First-principles data

Al₇Sb₉ [R3m] | r2SCAN+rVV10 | total magnetic moment 0.00 μB per formula unit
Fe₆Co₃SiGe₂ [C2/m] | LDA (remark: another spin order may be lower) | total magnetic moment 15.36 μB per formula unit